First-principles data

Within r²SCAN, BaPdIn (space group P2_13) is found to have a magnetic moment of 0.00 μB per atom. Cs3Sc2Cl9 (space group P-3m1) was studied in r2SCAN+rVV10, where its magnetic moment equals 0.00 μB per atom. Within r2SCAN+D4, (N2O4)(Br2) (space group P-1) is found to have a magnetic moment of 0.00 μB per atom. CsZn4P3 (space group P4/mmm) was studied in HSEsol, where its magnetic moment equals 0.00 μB per atom. Within r2SCAN+rVV10, Cs2CuCl7 (space group I4/mmm) is found to have a magnetic moment of 0.00 μB per atom. silver orthovanadate (space group R3c) was studied in r²SCAN, where its magnetic moment equals 0.00 μB per atom. Within r²SCAN, K6MoPO6F5 (space group P3m1) is found to have a magnetic moment of 0.00 μB per atom. ScRhH (space group Pmma) was studied in r²SCAN, where its magnetic moment equals 0.00 μB per atom.